DFT results

AMSET without the carriers' screening of phonons (r2SCAN's bands fitted to HSE06's, with spin-orbit coupling) predicts that Co3RhSn3Ge3Te6 (R-3) (temperature: 300, bands: hse06, carriers: electrons, doping: 19) has a Seebeck coefficient calculated with AMSET at 300 K and an electron concentration of 10¹⁹ cm⁻³ of -456 μV K⁻¹, a maximum n-type power factor at 300 K (AMSET) of 44.4 μW/(cm K²), a peak n-type thermoelectric power factor S²σ at 300 K along the most favorable axis, from AMSET of 50.2 μW/(cm K²), a thermoelectric power factor (PF) anisotropy ratio, best/worst axis, with electron doping optimised for the best axis (AMSET, T = 300 K) of 1.2 and a peak n-type ZT at 300 K with an assumed lattice thermal conductivity of 0.93.